Calculated properties

[r2SCAN+rVV10] P4/nmm calcium hydride bromide (001)/Amm2 potassium niobate (010) junction: work of separation per unit area = 0.325 J/m², minimum interfacial distance = 2.57 angstrom, potential step due to the interface dipole = 1.58 eV
[r2SCAN+rVV10] Fd-3m lanthanum zirconate (110)/P-3m1 BaMg₂P₂(0001) junction: work of separation per unit area = 0.87 J/m², minimum interfacial distance = 1.98 angstrom, potential step due to the interface dipole = -0.77 eV
[r2SCAN+rVV10] Pmmn Cu₃Sn(001)/Cmcm hafnium digermanide (021) junction: work of separation per unit area = 1.61 J/m², minimum interfacial distance = 2.40 angstrom, work function of Cu₃Sn minus that of HfGe₂ = -0.170 eV
[r2SCAN+rVV10] nickel(111) on titanium nitride (001): interface separation energy = 2.78 J/m², min(W_sep, 2γ_metal) = 2.78 J/m², contact angle θ = 82.7 degrees, interface distance d_int = 2.07 angstrom
[r2SCAN+rVV10] P-4m2 AlInP₂(001) [zincblende (100)]/P6₃/mmc copper scandium oxide (11-22) junction, fit 4: work of separation per unit area = 1.95 J/m², minimum interfacial distance = 2.05 angstrom, potential step due to the interface dipole = 0.714 eV
[r2SCAN+rVV10] P63/mmc BN(0001) on Fd-3m Ge(100), fit 2: work of separation per unit area = 0.245 J/m², minimum interfacial distance = 3.28 angstrom, potential step due to the interface dipole = -0.294 eV
[r2SCAN+rVV10] P63/mmc Hf(10-11) on P6322 Ni3N(11-21): work of separation per unit area = 5.69 J/m², minimum interfacial distance = 2.07 angstrom, work function of Hf minus that of Ni₃N = -1.17 eV
[r2SCAN+rVV10] Pmc21 AlInN2(010) [wurtzite (10-10)] on R-3m Sr3V2O8(0001): work of separation per unit area = 1.19 J/m², minimum interfacial distance = 2.21 angstrom, potential step due to the interface dipole = 3.24 eV
[r2SCAN+rVV10] Pm-3m YPd3(111) on P21/c MoO2(010): work of separation per unit area = 2.04 J/m², minimum interfacial distance = 2.21 angstrom, work function of YPd₃ minus that of MoO₂ = -2.01 eV
[r2SCAN+rVV10] Pnma NiSi(111) on I-43m Pd16S7(110): work of separation per unit area = 3.29 J/m², minimum interfacial distance = 2.16 angstrom, work function of NiSi minus that of Pd₁₆S₇ = -0.35 eV
[r2SCAN+rVV10] I4/mcm copper dialuminide (110)/Fd-3m ScNi₂(111) junction: work of separation per unit area = 4.35 J/m², minimum interfacial distance = 2.33 angstrom, work function of CuAl₂ minus that of ScNi₂ = -0.263 eV
[r2SCAN+rVV10] I-42d zinc germanium arsenide (100)/I-42d cadmium tin phosphide (100) junction, fit 2: work of separation per unit interface area = 2.08 J/m², minimum distance across the interface = 2.35 angstrom
[r2SCAN+rVV10] R-3m PdCoO₂(0001)/Fm-3m rhodium(111) junction, fit 2: work of separation per unit area = 5.06 J/m², minimum interfacial distance = 2.73 angstrom, work function of PdCoO₂ minus that of Rh = -0.348 eV
[r2SCAN+rVV10] Pm-3m MgPd(110) on Fm-3m ScB12(110): work of separation per unit area = 2.84 J/m², minimum interfacial distance = 2.17 angstrom, work function of MgPd minus that of ScB₁₂ = -0.946 eV
[r2SCAN+rVV10] Cmc2₁ Ag₂GeS₃(100)/P-42₁m barium trisulfide (100) junction: work of separation per unit area = 0.36 J/m², minimum interfacial distance = 2.59 angstrom, potential step due to the interface dipole = 0.35 eV
[r2SCAN+rVV10] P-6m2 tungsten mononitride (0001)/Fd-3m ScNi₂(111) junction: work of separation per unit area = 5.90 J/m², minimum interfacial distance = 2.53 angstrom, work function of WN minus that of ScNi₂ = 0.60 eV
[r2SCAN+rVV10] Fm-3m aluminum(111)/Cmcm SrSn(010) junction: work of separation per unit area = 1.00 J/m², minimum interfacial distance = 3.08 angstrom, work function of Al minus that of SrSn = 2.03 eV
[r2SCAN+rVV10] palladium(111) on lanthanum phosphate (010) (remark: this method failed a lab check: a work of adhesion's change between two substrates): interface separation energy = 0.72 J/m², min(W_sep, 2γ_metal) = 0.72 J/m², contact angle θ = 128 degrees
[r2SCAN+rVV10] copper(111) on aluminum fluoride (11−20) (remark: this method failed a lab check: a work of adhesion's change between two substrates): interface separation energy = 0.30 J/m², min(W_sep, 2γ_metal) = 0.30 J/m², contact angle θ = 147 degrees
[r2SCAN+rVV10] Im-3m Nb(111) on P63mc PbI2(0001) [4H polytype] (remark: this method failed a lab check: work of separation): work of separation per unit area = 0.76 J/m²
[r2SCAN+rVV10] P-3m1 Sb₂Te(0001)/P4₂/mnm iron trigallide (111) junction (remark: this method failed a lab check: work of separation): work of separation per unit area = 1.38 J/m²
[r2SCAN+rVV10] Im-3m Cs(111) on I41/amd Mo2N(100), fit 2: work of separation per unit area = 0.803 J/m², minimum interfacial distance = 3.08 angstrom, work function of Cs minus that of Mo₂N = -2.03 eV
[r2SCAN+rVV10] P6/mmm aluminum diboride (10-12)/Fdd2 Sr₃P₄(010) junction (remark: this method failed a lab check: work of separation): work of separation per unit area = 1.14 J/m²
[r2SCAN+rVV10] P42/mnm RuO2(110) on Pnma Rb2ZnCl4(010) (remark: this method failed a lab check: work of separation): work of separation per unit area = 0.68 J/m²
[r2SCAN+rVV10] Pn-3m silver oxide (110)/R3m barium titanate (11-20) junction: work of separation per unit area = 1.03 J/m², minimum interfacial distance = 2.19 angstrom, potential step due to the interface dipole = 0.05 eV
[r2SCAN+rVV10] P4₂/mnm chromium dioxide (101)/P6₃mc beryllium oxide (10-10) junction (remark: this method failed a lab check: work of separation): work of separation per unit area = 1.76 J/m²
[r2SCAN+rVV10] P-3m1 SrMg₂N₂(10-11)/Fm-3m manganese sulfide (100) junction: work of separation per unit area = 1.01 J/m², minimum interfacial distance = 2.03 angstrom, potential step due to the interface dipole = -1.39 eV
[r2SCAN+rVV10] P4₁2₁2 silica(001)/I23 Bi₁₂GeO₂₀(100) junction, fit 2: work of separation per unit area = 0.776 J/m², minimum interfacial distance = 1.63 angstrom, potential step due to the interface dipole = 0.839 eV
[r2SCAN+rVV10] P21/m NbSe3(10-1) on Im-3m Nb(110): work of separation per unit area = 2.54 J/m², minimum interfacial distance = 2.48 angstrom, work function of NbSe₃ minus that of Nb = 0.04 eV
[r2SCAN+rVV10] R-3m RbSmSe₂(10-14)/Cmc2₁ disilicon dinitride oxide (010) junction: work of separation per unit area = 1.73 J/m², minimum interfacial distance = 2.32 angstrom, potential step due to the interface dipole = -2.01 eV
[r2SCAN+rVV10] Pm-3m TmTl(100)/C2/c bismuth vanadate (010) junction (remark: this method failed a lab check: work of separation): work of separation per unit area = 4.58 J/m²
[r2SCAN+rVV10] C2/m arsenic telluride (100)/R-3m NaTmS₂(0001) junction: work of separation per unit area = 0.26 J/m², minimum interfacial distance = 3.12 angstrom, potential step due to the interface dipole = 1.21 eV